crystal & symmetry & method & result \\
\hline
IrScO$_3$ & Pnma & r²SCAN & cell volume (20 atoms) 210.4 Å³ \\
FeCoNi2 & Pmmm & SevenNet-l3i5 (machine-learned potential) & volume of the unit cell 44.07 Å³; number of formula units Z 1 \\
Ni$_2$FePt & R3m & PET-OMat-S (machine-learned potential) & cell volume V (hexagonal axes) 150.6 Å³; number of formula units Z 3 \\
TaAlSr$_2$O$_6$ & P4/mmm & SevenNet-l3i5 (machine-learned potential) & unit cell volume (10 atoms) 123.9 Å³ \\